Calculated properties

GaIrRhNb (I-4m2) by r²SCAN → interband ε2 (0.5 eV) 45, interband ε2 (0.75 eV) 34, interband ε2 (1 eV) 28, interband ε2 (1.25 eV) 27, interband ε2 (1.5 eV) 27, interband ε2 (2 eV) 23
alpha-Al2O3 (R-3c), Si on Al's site next to Zn on Al's site by r²SCAN → binding energy (positive if they attract) (Si_Al(+1) + Zn_Al(+1) → Si_Al–Zn_Al(+2)) -0.28 eV, binding energy (positive if they attract) (Si_Al(+1) + Zn_Al(0) → Si_Al–Zn_Al(+1)) 0.17 eV, binding energy (positive if they attract) (Si_Al(+1) + Zn_Al(-1) → Si_Al–Zn_Al(0)) 0.63 eV, binding energy (positive if they attract) (Si_Al(-1) + Zn_Al(-1) → Si_Al–Zn_Al(-2)) -0.03 eV
BiPtTlO6 (P312) by MACE-MPA-0 (machine-learned potential) (remark: without LO-TO splitting) → highest zone-center phonon frequency 518 cm-1
VCuFr2S4 (Fddd) by r2SCAN+rVV10 → theoretical band gap 1.2 eV
BaAgSn2Se6 (C2/c) by r2SCAN+rVV10 → resistivity times mean free path along worst axis 150 ×10⁻¹⁶ Ω m²
Sc2CuTe2F4 (I4mm) by r2SCAN+rVV10 → volume 21 Å³/atom
PtMnO4 (I41md) by r2SCAN+U → sizes of spin moments (with spin-orbit coupling, Mn) 2.55 μB
FeAt2 (Ibam) by r2SCAN+rVV10 → net magnetic moment 0.0 μB/atom